hexagonal vanadium monoselenide (P63/mmc) by r²SCAN+SOC (remark: not the ground state) → net moment 2.99 μB per formula unit
monoclinic Na2HgZrO4 (P2/c) by DFT-HSE06 → net moment 0.00 μB/formula unit
cubic Rb2LiCuCl6 (Fm-3m) by r²SCAN+rVV10 → magnetic moment 0.00 μB/formula unit
hexagonal Mg2HfAl5B4 (P-6m2) by DFT-r2SCAN → total magnetic moment per formula unit 0.00 μB